Calculated properties

Compound  Space group  Method  Result
K2Al2Si3O10  Fdd2  DFT-r2SCAN  Froehlich coupling parameter of the electron polaron 5.40; stabilisation energy of the electron polaron 198 meV; electron effective mass including polaronic renormalisation 2.4 m_e; hole–LO-phonon Fröhlich coupling αh 14.0; mean polar LO phonon energy 34 meV
ZnBaOS  Cmcm  DFT-r2SCAN  Froehlich coupling parameter of the electron polaron 1.92; stabilisation energy of the electron polaron 77 meV; electron effective mass including polaronic renormalisation 0.65 m_e; hole–LO-phonon Fröhlich coupling αh 2.62; E_bind of the hole polaron 106 meV; polaron-renormalised hole mass 1.6 m_e
B-Nb2O5  -  DFT-r2SCAN  Froehlich coupling parameter of the electron polaron 2.32; stabilisation energy of the electron polaron 212 meV; hole–LO-phonon Fröhlich coupling αh 3.76; E_bind of the hole polaron 354 meV; mean polar LO phonon energy 89 meV
Al3O3N  R-3m  DFT-r2SCAN  Froehlich coupling parameter of the electron polaron 1.41; stabilisation energy of the electron polaron 149 meV; electron effective mass including polaronic renormalisation 0.51 m_e; hole–LO-phonon Fröhlich coupling αh 3.19; E_bind of the hole polaron 344 meV; polaron-renormalised hole mass 3.9 m_e
olivine-type TmNaGeO4  -  DFT-r2SCAN  Froehlich coupling parameter of the electron polaron 2.01; stabilisation energy of the electron polaron 131 meV; electron effective mass including polaronic renormalisation 0.63 m_e; hole–LO-phonon Fröhlich coupling αh 6.24; mean polar LO phonon energy 64 meV
MgP4  P21/c  DFT-r2SCAN  Froehlich coupling parameter of the electron polaron 0.406; stabilisation energy of the electron polaron 12 meV; electron effective mass including polaronic renormalisation 0.47 m_e; hole–LO-phonon Fröhlich coupling αh 0.420; E_bind of the hole polaron 12 meV; polaron-renormalised hole mass 0.46 m_e
SrAsO3  P1  DFT-r2SCAN  Froehlich coupling parameter of the electron polaron 4.13; stabilisation energy of the electron polaron 194 meV; electron effective mass including polaronic renormalisation 3.1 m_e; hole–LO-phonon Fröhlich coupling αh 9.59; mean polar LO phonon energy 44 meV
Bi3O4Br  Pnna  DFT-r2SCAN  Froehlich coupling parameter of the electron polaron 1.99; stabilisation energy of the electron polaron 68 meV; electron effective mass including polaronic renormalisation 0.53 m_e; hole–LO-phonon Fröhlich coupling αh 8.31; mean polar LO phonon energy 33 meV
scheelite-type VLuO4  I41/a  DFT-r2SCAN  Froehlich coupling parameter of the electron polaron 3.48; stabilisation energy of the electron polaron 231 meV; electron effective mass including polaronic renormalisation 5.5 m_e; hole–LO-phonon Fröhlich coupling αh 3.86; E_bind of the hole polaron 258 meV; polaron-renormalised hole mass 9.7 m_e
zinc blende GaN  -  DFT-r2SCAN  Froehlich coupling parameter of the electron polaron 0.420; stabilisation energy of the electron polaron 38 meV; electron effective mass including polaronic renormalisation 0.19 m_e; hole–LO-phonon Fröhlich coupling αh 0.960; E_bind of the hole polaron 88 meV; polaron-renormalised hole mass 1.2 m_e
Mg4GeSi  P4/mmm  DFT-r2SCAN  Froehlich coupling parameter of the electron polaron 0.252; stabilisation energy of the electron polaron 9.7 meV; electron effective mass including polaronic renormalisation 0.26 m_e; hole–LO-phonon Fröhlich coupling αh 0.343; E_bind of the hole polaron 13 meV
K3(B12H12)Br  R-3m  DFT-r2SCAN  Froehlich coupling parameter of the electron polaron 3.92; stabilisation energy of the electron polaron 73 meV; electron effective mass including polaronic renormalisation 1.1 m_e; hole–LO-phonon Fröhlich coupling αh 8.10; mean polar LO phonon energy 18 meV
AlBa3HO4  Pnma  DFT-r2SCAN  Froehlich coupling parameter of the electron polaron 4.69; stabilisation energy of the electron polaron 273 meV; electron effective mass including polaronic renormalisation 6.5 m_e; hole–LO-phonon Fröhlich coupling αh 6.87; mean polar LO phonon energy 54 meV
HgCN2  P21/c  r2SCAN+rVV10 and r2SCAN  Froehlich coupling parameter of the electron polaron 4.19; stabilisation energy of the electron polaron 119 meV; electron effective mass including polaronic renormalisation 4.1 m_e; hole–LO-phonon Fröhlich coupling αh 3.49; E_bind of the hole polaron 102 meV; polaron-renormalised hole mass 2.6 m_e
Ca3P3N7  P2/c  DFT-r2SCAN  Froehlich coupling parameter of the electron polaron 3.31; stabilisation energy of the electron polaron 200 meV; electron effective mass including polaronic renormalisation 2.8 m_e; hole–LO-phonon Fröhlich coupling αh 4.20; E_bind of the hole polaron 255 meV; mean polar LO phonon energy 58 meV
ZrAg2TeO6  R-3  DFT-r2SCAN  Froehlich coupling parameter of the electron polaron 1.37; stabilisation energy of the electron polaron 96 meV; electron effective mass including polaronic renormalisation 0.45 m_e; hole–LO-phonon Fröhlich coupling αh 3.97; E_bind of the hole polaron 287 meV; mean polar LO phonon energy 69 meV
α-V2Zn2O7  C2/c  DFT-r2SCAN  Froehlich coupling parameter of the electron polaron 3.89; stabilisation energy of the electron polaron 279 meV; hole–LO-phonon Fröhlich coupling αh 3.33; E_bind of the hole polaron 239 meV; mean polar LO phonon energy 69 meV
CH2HgN5  P21/c  r2SCAN+rVV10 and r2SCAN  Froehlich coupling parameter of the electron polaron 3.19; stabilisation energy of the electron polaron 88 meV; electron effective mass including polaronic renormalisation 1.5 m_e; hole–LO-phonon Fröhlich coupling αh 4.10; E_bind of the hole polaron 117 meV; mean polar LO phonon energy 27 meV
CuLaBaS3  Pnma  DFT-r2SCAN  Froehlich coupling parameter of the electron polaron 1.89; stabilisation energy of the electron polaron 61 meV; electron effective mass including polaronic renormalisation 1.4 m_e; hole–LO-phonon Fröhlich coupling αh 2.04; E_bind of the hole polaron 66 meV; polaron-renormalised hole mass 2.1 m_e
MoSr2O5  C2/m  DFT-r2SCAN  Froehlich coupling parameter of the electron polaron 9.87; hole–LO-phonon Fröhlich coupling αh 9.40; mean polar LO phonon energy 37 meV
BaNiO2  Cmcm  r2SCAN+U  Froehlich coupling parameter of the electron polaron 5.13; stabilisation energy of the electron polaron 146 meV; hole–LO-phonon Fröhlich coupling αh 6.20; mean polar LO phonon energy 26 meV
layered perovskite Ta2SrLi2O7  I4/mmm  DFT-r2SCAN  Froehlich coupling parameter of the electron polaron 2.34; stabilisation energy of the electron polaron 187 meV; electron effective mass including polaronic renormalisation 1.0 m_e; mean polar LO phonon energy 78 meV
In2S3  P61  r2SCAN+rVV10 and r2SCAN  Froehlich coupling parameter of the electron polaron 0.775; stabilisation energy of the electron polaron 26 meV; electron effective mass including polaronic renormalisation 0.25 m_e; hole–LO-phonon Fröhlich coupling αh 2.67; E_bind of the hole polaron 93 meV
BaAl2S4  Cccm  r2SCAN+rVV10 and r2SCAN  Froehlich coupling parameter of the electron polaron 1.94; stabilisation energy of the electron polaron 66 meV; electron effective mass including polaronic renormalisation 1.0 m_e; hole–LO-phonon Fröhlich coupling αh 2.76; E_bind of the hole polaron 95 meV